| compound | space group | case | functional | harmonic heat capacity CV at 298 K (r2SCAN) [J/(mol K)] | experiment |
|---|---|---|---|---|---|
| BeCu2GeSe4 | No. 82 | - | r²SCAN, harmonic, at constant volume | 182.4 | - |
| O4TeZn | No. 14 | element: Te | r²SCAN+rVV10, harmonic, at constant volume | 111.0 | - |
| B3CrMn | No. 63 | - | r²SCAN, harmonic, at constant volume | 83.0 | - |
| AsO5Ta | No. 5 | - | r²SCAN, harmonic, at constant volume | 126.0 | - |
| InMgY | No. 189 | - | r²SCAN, harmonic, at constant volume | 71.4 | - |
| As3BeGa4Na2Ni | No. 160 | - | r²SCAN, harmonic, at constant volume | 253 | - |
| La2N4ScZr | No. 10 | - | r²SCAN, harmonic, at constant volume | 168.0 | - |
| F6NORuSc | No. 41 | - | r²SCAN+rVV10, harmonic, at constant volume | 193 | - |
| AsAuNa2 | No. 63 | - | r²SCAN, harmonic, at constant volume | 96.4 | - |
| Cu4Ge4Y3 | No. 71 | element: Y | r²SCAN, harmonic, at constant volume | 261 | - |
| BeLiO4V | No. 82 | - | r²SCAN, harmonic, at constant volume | 115.5 | - |
| GaLa7O48Y24 | No. 148 | element: Ga | r²SCAN, harmonic, at constant volume | 1640 | - |
| NiAs-type MgSe | P63/mmc | - | r²SCAN, harmonic, at constant volume | 46.8 | MgSe (rock salt, Fm-3m): heat capacity = 47.98 J/(mol K) (298 K) |
| Nb6InSi | F4132 | - | r²SCAN, harmonic, at constant volume | 188.8 | - |
| Al2IrSi2 | No. 12 | - | r²SCAN, harmonic, at constant volume | 109.5 | - |
| C3GaTi4 MAX phase | - | - | r²SCAN, harmonic, at constant volume | 146.4 | - |
| I5Nb3Te3Ti | No. 160 | - | r²SCAN+rVV10, harmonic, at constant volume | 287 | - |
| AsCdLuSe | No. 156 | - | r²SCAN+rVV10, harmonic, at constant volume | 96.4 | - |
| InNZr2 | No. 194 | element: In | r²SCAN, harmonic, at constant volume | 87.2 | - |
| Nb3Zn3N | Fd-3m | element: N | r²SCAN, harmonic, at constant volume | 155.4 | - |
| Al2LaN3 | No. 36 | - | r²SCAN, harmonic, at constant volume | 104.4 | - |
| RbS32Sc13Ti6 | No. 10 | - | r²SCAN+rVV10, harmonic, at constant volume | 1154 | - |
| AuCs8In5Tl6 | No. 167 | element: Au | r²SCAN+rVV10, harmonic, at constant volume | 494 | - |
| CN4Zr2 | No. 164 | - | r²SCAN, harmonic, at constant volume | 118.3 | - |
| O4STe | No. 9 | - | r²SCAN+rVV10, harmonic, at constant volume | 108.6 | - |
| Ca3O6Te | No. 206 | - | r²SCAN, harmonic, at constant volume | 193 | - |
| B2BaO6Zr | No. 148 | - | r²SCAN, harmonic, at constant volume | 164 | - |
| ZnBe3Te4 | P63mc | - | r²SCAN, harmonic, at constant volume | 173.6 | - |
| CrTiN2 | R-3m | - | r²SCAN, harmonic, at constant volume | 73.2 | - |
| As3S4Si3W2 | No. 174 | - | r²SCAN+D4, harmonic, at constant volume | 254 | - |
| Li2Rh | No. 191 | - | r²SCAN, harmonic, at constant volume | 63.9 | - |
| BaGe2Rh3 | No. 74 | - | r²SCAN, harmonic, at constant volume | 142.8 | - |